Calculated properties

Rh2NbIn in I4/mmm by r2SCAN → 5p orbital population per In atom (occupied states) 2.2, occupied In 5p band center relative to the Fermi level -3.77 eV
Zr3NbPd2 in P4/mmm by r2SCAN → 4d orbital population per Zr atom (occupied states) 3.0, occupied Zr 4d band center relative to the Fermi level -2.01 eV, 4d orbital population per Nb atom (occupied states) 4.3, occupied Nb 4d band center relative to the Fermi level -1.57 eV, 4d orbital population per Pd atom (occupied states) 9.2, occupied Pd 4d band center relative to the Fermi level -3.72 eV
Mg2Pd3Ag in Cmmm by r2SCAN → 4d orbital population per Pd atom (occupied states) 9.6, occupied Pd 4d band center relative to the Fermi level -2.71 eV, 4d orbital population per Ag atom (occupied states) 9.8, occupied Ag 4d band center relative to the Fermi level -4.67 eV
LiGaO2 in Pna21 by r2SCAN → 4s orbital population per Ga atom (occupied states) 0.5, VBM-referenced center of mass of the occupied Ga 4s partial DOS -4.85 eV, 4p orbital population per Ga atom (occupied states) 0.8, VBM-referenced center of mass of the occupied Ga 4p partial DOS -2.88 eV, 2p orbital population per O atom (occupied states) 5.1, VBM-referenced center of mass of the occupied O 2p partial DOS -1.65 eV
CoGe3Pr in I4mm by r2SCAN → 4p orbital population per Ge atom (occupied states) 2.7, occupied Ge 4p band center relative to the Fermi level -3.54 eV
Rb2Ag2GeSe4 in Fddd by r2SCAN+rVV10 → 4p orbital population per Rb atom (occupied states) 6.0, VBM-referenced center of mass of the occupied Rb 4p partial DOS -10.47 eV, 4d orbital population per Ag atom (occupied states) 9.8, VBM-referenced center of mass of the occupied Ag 4d partial DOS -3.25 eV, 4s orbital population per Ge atom (occupied states) 1.3, VBM-referenced center of mass of the occupied Ge 4s partial DOS -9.15 eV
Ga3Ho in P63/mmc by r2SCAN → 5d orbital population per Ho atom (occupied states) 2.5, occupied Ho 5d band center relative to the Fermi level -2.75 eV, 4s orbital population per Ga atom (occupied states) 1.1, occupied Ga 4s band center relative to the Fermi level -6.22 eV, 4p orbital population per Ga atom (occupied states) 1.9, occupied Ga 4p band center relative to the Fermi level -3.45 eV
Ga2MnZr in P4/mmm by r2SCAN → 4p orbital population per Ga atom (occupied states) 2.3, occupied Ga 4p band center relative to the Fermi level -3.22 eV
Au5CaIn2 in Immm by r2SCAN → 5d orbital population per Au atom (occupied states) 9.7, occupied Au 5d band center relative to the Fermi level -4.65 eV, 5s orbital population per In atom (occupied states) 1.4, occupied In 5s band center relative to the Fermi level -5.56 eV, 5p orbital population per In atom (occupied states) 2.2, occupied In 5p band center relative to the Fermi level -3.45 eV
O6RaTe2 in Cmcm by r2SCAN → 5s orbital population per Te atom (occupied states) 1.0, VBM-referenced center of mass of the occupied Te 5s partial DOS -9.02 eV, 5p orbital population per Te atom (occupied states) 1.6, VBM-referenced center of mass of the occupied Te 5p partial DOS -5.19 eV, 2p orbital population per O atom (occupied states) 5.1, VBM-referenced center of mass of the occupied O 2p partial DOS -2.84 eV
AgCl6LiTc in P-31c by r2SCAN → 4d orbital population per Ag atom (occupied states) 9.9, VBM-referenced center of mass of the occupied Ag 4d partial DOS -1.82 eV, 4d orbital population per Tc atom (occupied states) 5.1, VBM-referenced center of mass of the occupied Tc 4d partial DOS -3.16 eV, 3p orbital population per Cl atom (occupied states) 5.5, VBM-referenced center of mass of the occupied Cl 3p partial DOS -2.69 eV
C3CrSc3 in Cmcm by r2SCAN → 3d orbital population per Sc atom (occupied states) 1.7, 3d orbital population per Cr atom (occupied states) 5.0, occupied Cr 3d band center relative to the Fermi level -2.66 eV, 2p orbital population per C atom (occupied states) 3.4, occupied C 2p band center relative to the Fermi level -2.77 eV
AgIn3La2 in Pmm2 by r2SCAN → 5s orbital population per In atom (occupied states) 1.1, occupied In 5s band center relative to the Fermi level -5.77 eV, 5p orbital population per In atom (occupied states) 2.2, occupied In 5p band center relative to the Fermi level -2.07 eV
Hf2InNZr in P4/mmm by r2SCAN → 5p orbital population per In atom (occupied states) 2.4, occupied In 5p band center relative to the Fermi level -2.85 eV, 2p orbital population per N atom (occupied states) 4.0, occupied N 2p band center relative to the Fermi level -5.46 eV
Cu2HfSn4Ti in P4mm by r2SCAN → 5d orbital population per Hf atom (occupied states) 3.3, occupied Hf 5d band center relative to the Fermi level -2.36 eV, 3d orbital population per Ti atom (occupied states) 3.0, occupied Ti 3d band center relative to the Fermi level -1.47 eV, 3d orbital population per Cu atom (occupied states) 9.7, occupied Cu 3d band center relative to the Fermi level -3.38 eV
La3Mg2In4 in C2/m by r2SCAN → 5p orbital population per In atom (occupied states) 2.4, occupied In 5p band center relative to the Fermi level -1.59 eV
BiS3Sb in C2/m by r2SCAN+rVV10 → 3p orbital population per S atom (occupied states) 4.6, VBM-referenced center of mass of the occupied S 3p partial DOS -2.74 eV
CoGaGe2 in Cmcm by r2SCAN → 4s orbital population per Ge atom (occupied states) 1.4, occupied Ge 4s band center relative to the Fermi level -8.89 eV, 4p orbital population per Ge atom (occupied states) 2.7, occupied Ge 4p band center relative to the Fermi level -4.76 eV
Mn2Te4Zr in C2/m by r2SCAN+rVV10 → 3d orbital population per Mn atom (occupied states) 5.4, occupied Mn 3d band center relative to the Fermi level -3.42 eV, 4d orbital population per Zr atom (occupied states) 2.9, occupied Zr 4d band center relative to the Fermi level -2.88 eV, 5s orbital population per Te atom (occupied states) 1.8, occupied Te 5s band center relative to the Fermi level -11.33 eV
Y2Ir3GaSi4 in P-4m2 by r2SCAN → 4d orbital population per Y atom (occupied states) 2.1, occupied Y 4d band center relative to the Fermi level -2.86 eV, 5d orbital population per Ir atom (occupied states) 8.2, occupied Ir 5d band center relative to the Fermi level -3.37 eV, 4s orbital population per Ga atom (occupied states) 1.0, occupied Ga 4s band center relative to the Fermi level -8.12 eV
Ba6Bi3Sb in P21/c by r2SCAN+rVV10 → 5p orbital population per Ba atom (occupied states) 6.0, VBM-referenced center of mass of the occupied Ba 5p partial DOS -13.42 eV, 6s orbital population per Bi atom (occupied states) 1.9, VBM-referenced center of mass of the occupied Bi 6s partial DOS -9.15 eV, 6p orbital population per Bi atom (occupied states) 4.9, VBM-referenced center of mass of the occupied Bi 6p partial DOS -0.60 eV
C6H7ClN4O2 in C2/c by r2SCAN+rVV10 → 2p orbital population per N atom (occupied states) 3.0, VBM-referenced center of mass of the occupied N 2p partial DOS -4.89 eV, 3p orbital population per Cl atom (occupied states) 5.0, VBM-referenced center of mass of the occupied Cl 3p partial DOS -3.33 eV
Pt3SnY4 in Pmm2 by r2SCAN → 5p orbital population per Sn atom (occupied states) 3.1, occupied Sn 5p band center relative to the Fermi level -2.40 eV
Br3InMg in Pnma by r2SCAN+rVV10 → 5s orbital population per In atom (occupied states) 1.9, VBM-referenced center of mass of the occupied In 5s partial DOS -2.52 eV, 5p orbital population per In atom (occupied states) 0.9, 4p orbital population per Br atom (occupied states) 5.6, VBM-referenced center of mass of the occupied Br 4p partial DOS -2.85 eV